* Y3Fe2Ni7 (space group R-3m): r2SCAN energy above hull 6 meV/atom, cohesive energy 4.82 eV/atom, states at Fermi level 0.63 per eV per atom, unenhanced Sommerfeld coefficient 17.9 mJ/(mol K²), density 7.51 g/cm³